Simulation summary

r2SCAN+rVV10 gives NdRbTe2 (R-3m, No. 166) (T = 300 K) a cubic forces at classical thermal displacements percent of harmonic of 23, a four phonon percent of heat carrying phonons scattering of 12 and a tunnelling percent of conductivity of 3.

HSE06 gives interstitial Ti in amorphous La2O3 (mean over sites) (remark: this method failed its lab check; a learned potential made the glass) an effective correlation energy U (charge +3) of 0.03 eV.

r2SCAN+rVV10 gives MgEuCsF<sub>6</sub> (No. 74) (remark: the magnetic order is undecided) a largest atomic moment of 5.92 μB, a magnetisation of 0.48 T and a lead of parallel spins over the best other order of 0.0 meV per magnetic atom.

r2SCAN+rVV10 gives BaK<sub>2</sub>SiTe<sub>4</sub> (No. 121) an energy above hull of 23 meV/atom, a cohesive energy of 3.46 eV/atom, a density of 4.37 g/cm³ and a formation energy with spin-orbit coupling of -1.094 eV/atom.

HSE06 on a learned potential's paths predicts that Sr migration by the vacancy mechanism in Sr2Al6O11 (Pnnm) (charge: 2, path: the easiest) has a migration barrier of 1.96 eV.

r2SCAN gives Y4RhSe2S (P2/m) an elastic constant (C11) of 118 GPa, an elastic constant (C12) of 49.0 GPa, an elastic constant (C13) of 50.9 GPa, an elastic constant (C22) of 133 GPa, an elastic constant (C23) of 53.7 GPa and an elastic constant (C33) of 119 GPa.

r2SCAN predicts that Y3AgSiS7 (P63) (at 300 K) has a lattice thermal conductivity within one 100 nm grain (a) of 0.99 W/(m K), a lattice thermal conductivity within one 100 nm grain (b) of 0.99 W/(m K) and a lattice thermal conductivity within one 100 nm grain (c) of 2.3 W/(m K).

r2SCAN+U predicts that FeMg<sub>2</sub>SbO<sub>6</sub> (No. 11) has a nearest neighbours (Sb–O) of 1.95 Å, a nearest neighbours (Mg–O) of 2.00 Å and a nearest neighbours (Fe–O) of 2.02 Å.

PBEsol+DMFT gives L12 NbRu3 (Pm-3m) (+1.2% uniaxial strain along [110]) a largest lasting moment of a d shell in the paramagnet of 0.165 μB, a largest instantaneous moment of a d shell of 1.704 μB and a mass enhancement of the quasiparticles of 1.217.

r2SCAN gives the (Fe_Ni + Ni_Fe) defect complex in NiFeP (No. 189) (charge: 0) an energy to exchange two nearby atoms of 0.18 eV.

r2SCAN+U+rVV10 predicts that TiBiSiO<sub>5</sub> (No. 1) has a density of 5.67 g/cm³, an energy above competing phases of 88 meV/atom and a states at Fermi level of 0.03 per eV per atom.

r2SCAN predicts that AgZrMg<sub>4</sub> (No. 123) has an electrons per atom (filled shells, Zr 4d) of 3.6, a band centre from the Fermi level (filled shells, Zr 4d) of -1.05 eV, an electrons per atom (filled shells, Ag 4d) of 9.9 and a band centre from the Fermi level (filled shells, Ag 4d) of -5.38 eV.

r2SCAN predicts that Cd<sub>2</sub>SiF<sub>8</sub> (No. 12) has an electron mass (at 20° from the normal to the ab plane) of 0.51 m_e, an electron mass (at 4° from [10−1]) of 0.52 m_e and an electron mass (along b) of 0.57 m_e.

r2SCAN+rVV10 gives C<sub>14</sub>H<sub>15</sub>N<sub>3</sub>O<sub>4</sub>S (No. 2) a hole mass (at 19° from [10−1]) of 18 m_e and a hole mass (at 5° from [101]) of 27 m_e.

LDA predicts that CaSr<sub>5</sub>O<sub>6</sub> (No. 12) has a hole mass (harmonic mean over directions) of 0.804 m_e, a shear modulus (Hill average) of 70.50 GPa, a Young's modulus (Hill average) of 174.3 GPa, a Poisson's ratio (Hill average) of 0.236 and a longitudinal speed of sound in a polycrystal of 6.371 km/s.

r2SCAN+rVV10 predicts that LiKSe (No. 129) has a bulk modulus of 28 GPa.